Computed values

r2SCAN predicts that monoclinic Li3Mg2RhO6 (C2/m, no. 12) has a unit cell volume (Z = 2) of 217.4 Å³.
r2SCAN gives orthorhombic PbSnCdTe3 (Imm2, no. 44) a unit cell volume of 381.8 Å³, a number of formula units Z of 2 and a volume per atom of 31.82 Å³.
PBEsol gives triclinic ScMg3W6Si8 (P1, no. 1) a volume of the unit cell of 274.5 Å³ and a number of atoms in the cell of 18.
MS0 gives monoclinic Ag3SbTe4 (C2/m, no. 12) a volume of the unit cell of 414.4 Å³ and a number of atoms in the cell of 16.
MACE-MPA-0 (machine-learned potential) predicts that rhombohedral InB4Sb5 (R3m, no. 160) has a unit cell volume (hexagonal axes, 30 atoms) of 635.1 Å³ and a volume per atom of 21.17 Å³.
r2SCAN predicts that tetragonal Cs2TaOCl5 (I4mm, no. 107) has a unit cell volume of 547.9 Å³ and a number of formula units Z of 2.
PET-MAD-S 1.6 (machine-learned potential) gives rhombohedral Sn3Ge6Si5 (R3m, no. 160) a cell volume V (hexagonal axes, Z = 3) of 1019 Å³ and a volume per atom of 24.27 Å³.
r2SCAN gives cubic perovskite NaNbO3 a unit cell volume (5 atoms) of 61.56 Å³.